Computed values

PET-OMAD-S (machine-learned potential) run on rhombohedral HgTlAsSe (R3m, rhombohedral) finished: frequency of the lowest Γ-point optical mode (negative values denote imaginary frequencies) = 24.81 cm-1
r²SCAN+SOC run on L-SbOF, CB electrons finished: absolute Seebeck coefficient S(T = 900 K) at doping level N = 1e+18 cm⁻³ = -703 μV K⁻¹, absolute Seebeck coefficient S(T = 900 K) at doping level N = 1e+19 cm⁻³ = -505 μV K⁻¹, absolute Seebeck coefficient S(T = 900 K) at doping level N = 1e+20 cm⁻³ = -311 μV K⁻¹, absolute Seebeck coefficient S(T = 900 K) at doping level N = 1e+21 cm⁻³ = -143 μV K⁻¹
r²SCAN+rVV10 run on (Al₂O₃)₀.₆₈(Y₂O₃)₀.₃₂ glass (remark: a learned potential made the glass) finished: mass density (ρ) = 3.90 g cm⁻³
DFT (r2SCAN) run on Rh6Ge2Si (P-62m) finished: 4d-projected local density of states at the Fermi level per eV per rhodium atom = 1.08, 4s-projected local density of states at the Fermi level per eV per germanium atom = 0.025, 4p-projected local density of states at the Fermi level per eV per germanium atom = 0.18, 3p-projected local density of states at the Fermi level per eV per silicon atom = 0.16
DFT (r2SCAN) run on orthorhombic Ti₂NiB₂ (Cmmm, orthorhombic) finished: intraband plasma frequency = 4.10 eV, r.m.s. Fermi speed = 3.55 ×10⁵ m/s, interconnect figure of merit ρλ = 11.0 ×10⁻¹⁶ Ω m², lowest plasma frequency ωp = 2.64 eV, plasma frequency along the direction where it is highest = 4.90 eV, ρλ product along the best axis = 8.01 ×10⁻¹⁶ Ω m²
SG4 run on rhombohedral Y₃AlTe₆ (R3̄, rhombohedral) finished: atomic volume = 30 Å^3/atom
r²SCAN+rVV10 with HSE06 band edges run on R-3m B(10-11) on C2/m Y2Si2O7(010) finished: valence-band edge of B above that of Y₂Si₂O₇ = 3.95 eV, conduction-band edge of B above that of Y₂Si₂O₇ = -0.616 eV
DFT (r2SCAN) run on cubic VAl₁₀ (Fd3̄m, cubic), temp. 600 K finished: 50% thermal conductivity accumulation frequency = 64 cm-1, 90% thermal conductivity accumulation frequency = 251 cm-1
PET-MAD-S 1.6 (machine-learned potential) run on tetragonal Mg₅Zn₄ (I4/mmm, tetragonal) finished: elastic stiffness c44 = 23.51 GPa, ν_VRH = 0.351, vL (polycrystal) = 4.340 km s⁻¹, polycrystalline transverse sound velocity = 2.081 km s⁻¹, θD^el = 265.5 K
HSE06+SOC run on Al₀.₀₆₂₅Ga₀.₉₃₇₅As₀.₅₆₂₅Sb₀.₄₃₇₅/In₀.₂₅Ga₀.₇₅As₀.₇₅Sb₀.₂₅ heterostructure, (001) orientation, at the in-plane lattice constant of InP finished: conduction-band edge of In₀.₂₅Ga₀.₇₅As₀.₇₅Sb₀.₂₅ above that of Al₀.₀₆₂₅Ga₀.₉₃₇₅As₀.₅₆₂₅Sb₀.₄₃₇₅ = -0.285 eV, valence-band edge of Al₀.₀₆₂₅Ga₀.₉₃₇₅As₀.₅₆₂₅Sb₀.₄₃₇₅ above that of In₀.₂₅Ga₀.₇₅As₀.₇₅Sb₀.₂₅ = 0.0547 eV, computed Eg(Al₀.₀₆₂₅Ga₀.₉₃₇₅As₀.₅₆₂₅Sb₀.₄₃₇₅) = 0.764 eV, computed Eg(In₀.₂₅Ga₀.₇₅As₀.₇₅Sb₀.₂₅) = 0.534 eV
r²SCAN+rVV10 run on trigonal BaSr₂Te₃ (P3̄m1, trigonal) finished: E above hull = 6 meV/atom, cohesive energy Ec = 4.33 eV per atom, calculated density = 4.93 g cm⁻³, ΔEf with SOC = -2.051 eV per atom
r²SCAN+rVV10 run on hexagonal PtMo₂Se₂Te₄ (P6̄m2, hexagonal) finished: atomic volume = 25 Å^3/atom
r²SCAN+rVV10 run on Pr2Ga (Pnma), (001) surface finished: work function = 2.8 eV
hybrid DFT (HSE06) run on IrVO4 (P21/c) finished: computed VBM–CBM gap = 0.9 eV
DFT (r2SCAN) run on FeNi2Pt6 (Fmmm) finished: atomic volume = 14 Å^3/atom
DFT (PBEsol) run on orthorhombic MnFeCo (Cmme, orthorhombic), 2/2 SL finished: total magnetic moment per atom = 1.7 μB/atom
r²SCAN+rVV10 run on Tl3LaSm2S6 (C2/m) finished: hole effective mass perpendicular to the ab plane = 0.24 m_0, m*h,a = 0.56 m_0, hole effective mass along the b axis = 0.56 m_0
DFT (r2SCAN) run on tetragonal Ni₃Pt₂ (I4/mmm, tetragonal) (remark: metallic, and in good metals electrons carry most of the heat) finished: B/G = 2.52, P-wave velocity VP = 4.86 km s⁻¹, transverse sound velocity = 2.48 km s⁻¹, mean sound speed = 2.78 km s⁻¹, Debye temp. = 355 K, κL,min = 1.0 W/m-K
r²SCAN+rVV10 run on hexagonal GaTe, neutral vacant Te site (VTe), under tellurium-rich conditions finished: unrelaxed defect formation energy = 3.26 eV, net moment change = 0.0 Bohr magnetons
DFT (r2SCAN) run on triclinic K₂PbCuF₈ (P1̄, triclinic) finished: electron effective mass me* at 10° from the (001) normal = 1.0 m_0, electron effective mass me* at 14° from a = 2.2 m_0, me* at 12° from the (010) plane normal = 5.4 m_0
DFT (PBEsol) run on hexagonal MnFe (P6̄m2, hexagonal), P6̄m2-type order, 64% pairs of dissimilar atoms (remark: doubtful) finished: total magnetic moment per atom = 0.1 μB/atom
DFT (r2SCAN) run on orthorhombic Lu₃AlO₆ (Cmc2₁, orthorhombic) (remark: signs depend on the cell's orientation) finished: SHG coefficient d33 = -0.89 pm/V, SHG coefficient d31 = 0.63 pm/V, SHG coefficient d32 = 0.28 pm/V
r²SCAN+rVV10 run on orthorhombic GaSF (Pmn2₁, orthorhombic) finished: conduction-band effective mass = 0.41 m_0
DFT (r2SCAN) run on tetragonal CeGdZn₂As₂O₂ (P4mm, tetragonal) finished: Gd 4f orbital occupancy per atom = 7.1, centre of gravity of the occupied Gd 4f states with respect to the top of the valence band = -5.78 eV, Zn 3d orbital occupancy per atom = 10, centre of gravity of the occupied Zn 3d states with respect to the top of the valence band = -8.30 eV, As 4s orbital occupancy per atom = 1.7, centre of gravity of the occupied As 4s states with respect to the top of the valence band = -11.64 eV